Within r2SCAN with HSE06 band edges, the GaN(10-10)–VIr interface (remark: this method failed its lab check) is found to have an n-type Schottky barrier of 0.62 eV and a p-type Schottky barrier of 2.54 eV.